When Sc1 Sn2 (Cmcm) is calculated with r2SCAN, the single-crystal elastic constant C44 is 42.2 GPa, the single-crystal elastic constant C55 is 63.8 GPa and the single-crystal elastic constant C66 is 37.6 GPa.
When Ni1 Pt1 Sn2 Ti2 (Pm) is calculated with r2SCAN, the single-crystal elastic constant C11 is 234 GPa, the single-crystal elastic constant C12 is 99.2 GPa, the single-crystal elastic constant C13 is 95.6 GPa, the single-crystal elastic constant C22 is 231 GPa, the single-crystal elastic constant C23 is 94.5 GPa and the single-crystal elastic constant C33 is 239 GPa.
When Br8 Cs6 Sr1 (R-3) is calculated with r2SCAN+rVV10, the single-crystal elastic constant C11 is 27.8 GPa, the single-crystal elastic constant C12 is 8.7 GPa, the single-crystal elastic constant C13 is 8.9 GPa, the single-crystal elastic constant C33 is 27.4 GPa, the single-crystal elastic constant C44 is 1.7 GPa and the single-crystal elastic constant C14 is -0.5 GPa.
We ran r2SCAN+rVV10 on Mo2TeS3 (P3m1) and found that its single-crystal elastic constant C11 is 204 GPa, its single-crystal elastic constant C12 is 49.8 GPa, its single-crystal elastic constant C13 is 11.1 GPa, its single-crystal elastic constant C33 is 51.4 GPa, its single-crystal elastic constant C44 is 16.2 GPa and its single-crystal elastic constant C14 is 0.1 GPa.
When Sc3PdAl3Ge2 (P-62m) is calculated with r2SCAN, the single-crystal elastic constant C11 is 183 GPa, the single-crystal elastic constant C12 is 67.8 GPa, the single-crystal elastic constant C13 is 70.6 GPa, the single-crystal elastic constant C33 is 198 GPa and the single-crystal elastic constant C44 is 92.9 GPa.
When Ge1 Rb3 S3 (C2/m) is calculated with r2SCAN+rVV10, the single-crystal elastic constant C44 is 17.2 GPa, the single-crystal elastic constant C55 is 16.3 GPa, the single-crystal elastic constant C66 is 9.0 GPa, the single-crystal elastic constant C15 is 6.5 GPa, the single-crystal elastic constant C25 is 0.3 GPa and the single-crystal elastic constant C35 is 4.0 GPa.
When Bi1 Cr1 O4 (P2/c) is calculated with r2SCAN+U+rVV10, the single-crystal elastic constant C46 is -8.4 GPa.
We ran r2SCAN on CsNaHfF6 (P-31c) and found that its single-crystal elastic constant C11 is 36.2 GPa, its single-crystal elastic constant C12 is 20.9 GPa, its single-crystal elastic constant C13 is 13.8 GPa, its single-crystal elastic constant C33 is 24.8 GPa, its single-crystal elastic constant C44 is 10.5 GPa and its single-crystal elastic constant C15 is 4.1 GPa.
We ran r2SCAN on Ga4 Ge1 S7 (Pc) and found that its single-crystal elastic constant C46 is -0.6 GPa.
We ran r2SCAN on Ag6 F12 Zr1 (R-3) and found that its single-crystal elastic constant C15 is -1.2 GPa.
We ran r2SCAN on B4 Fe5 Y2 (Fmmm) and found that its single-crystal elastic constant C44 is 123 GPa, its single-crystal elastic constant C55 is 116 GPa and its single-crystal elastic constant C66 is 59.8 GPa.
We ran r2SCAN+U on Ca2 Mo1 O6 W1 (C2/m) and found that its single-crystal elastic constant C11 is 270 GPa, its single-crystal elastic constant C12 is 106 GPa, its single-crystal elastic constant C13 is 145 GPa, its single-crystal elastic constant C22 is 262 GPa, its single-crystal elastic constant C23 is 135 GPa and its single-crystal elastic constant C33 is 277 GPa.
We ran r2SCAN on Ca3 Co8 P8 Y1 (P4/mmm) and found that its single-crystal elastic constant C11 is 280 GPa, its single-crystal elastic constant C12 is 47.0 GPa, its single-crystal elastic constant C13 is 62.4 GPa, its single-crystal elastic constant C33 is 149 GPa, its single-crystal elastic constant C44 is 107 GPa and its single-crystal elastic constant C66 is 96.7 GPa.
When Na2CrCl4 (P21/c) is calculated with r2SCAN+U, the single-crystal elastic constant C44 is 15.8 GPa, the single-crystal elastic constant C55 is 10.8 GPa, the single-crystal elastic constant C66 is 15.7 GPa, the single-crystal elastic constant C15 is 4.2 GPa, the single-crystal elastic constant C25 is 0.3 GPa and the single-crystal elastic constant C35 is 3.6 GPa.
We ran r2SCAN on Ag1 Au2 Zn4 (R-3m) and found that its single-crystal elastic constant C11 is 158 GPa, its single-crystal elastic constant C12 is 104 GPa, its single-crystal elastic constant C13 is 76.1 GPa, its single-crystal elastic constant C33 is 149 GPa, its single-crystal elastic constant C44 is 16.2 GPa and its single-crystal elastic constant C14 is -5.2 GPa.
When Au1 Ca2 Rh4 Sb3 (P-4m2) is calculated with r2SCAN, the single-crystal elastic constant C11 is 132 GPa, the single-crystal elastic constant C12 is 85.0 GPa, the single-crystal elastic constant C13 is 113 GPa, the single-crystal elastic constant C33 is 163 GPa, the single-crystal elastic constant C44 is 30.0 GPa and the single-crystal elastic constant C66 is 35.8 GPa.
We ran r2SCAN on Au1 Nb1 S3 (Cmcm) and found that its single-crystal elastic constant C44 is 58.9 GPa, its single-crystal elastic constant C55 is 53.9 GPa and its single-crystal elastic constant C66 is 15.9 GPa.
We ran r2SCAN+U on Cu2NiSiO5 (C2/m) and found that its single-crystal elastic constant C44 is 49.2 GPa, its single-crystal elastic constant C55 is 57.1 GPa, its single-crystal elastic constant C66 is 53.6 GPa, its single-crystal elastic constant C15 is -41.0 GPa, its single-crystal elastic constant C25 is -0.4 GPa and its single-crystal elastic constant C35 is -46.1 GPa.
When PdCuGa (P3m1) is calculated with r2SCAN, the single-crystal elastic constant C11 is 255 GPa, the single-crystal elastic constant C12 is 135 GPa, the single-crystal elastic constant C13 is 95.7 GPa, the single-crystal elastic constant C33 is 222 GPa, the single-crystal elastic constant C44 is 42.7 GPa and the single-crystal elastic constant C14 is -26.7 GPa.
When In1 O10 U3 (P-1) is calculated with r2SCAN+U, the single-crystal elastic constant C11 is 160 GPa, the single-crystal elastic constant C12 is 107 GPa, the single-crystal elastic constant C13 is 89.5 GPa, the single-crystal elastic constant C22 is 202 GPa, the single-crystal elastic constant C23 is 105 GPa and the single-crystal elastic constant C33 is 201 GPa.
When Ba3 Ca1 Mo2 O9 (C2) is calculated with r2SCAN+U, the single-crystal elastic constant C44 is 74.8 GPa, the single-crystal elastic constant C55 is 77.9 GPa, the single-crystal elastic constant C66 is 70.5 GPa, the single-crystal elastic constant C15 is -10.0 GPa, the single-crystal elastic constant C25 is 12.1 GPa and the single-crystal elastic constant C35 is 3.0 GPa.
When Ca1 Ir1 Sn1 Zn1 (Cmc21) is calculated with r2SCAN, the single-crystal elastic constant C44 is 35.9 GPa, the single-crystal elastic constant C55 is 60.5 GPa and the single-crystal elastic constant C66 is 24.6 GPa.
We ran r2SCAN on Au1 Hf1 Pd1 (I4mm) and found that its single-crystal elastic constant C11 is 223 GPa, its single-crystal elastic constant C12 is 169 GPa, its single-crystal elastic constant C13 is 126 GPa, its single-crystal elastic constant C33 is 309 GPa, its single-crystal elastic constant C44 is 71.3 GPa and its single-crystal elastic constant C66 is 119 GPa.
When Ba2 C2 F3 O6 Y1 (Pbcn) is calculated with r2SCAN, the single-crystal elastic constant C44 is 37.3 GPa, the single-crystal elastic constant C55 is 25.3 GPa and the single-crystal elastic constant C66 is 33.3 GPa.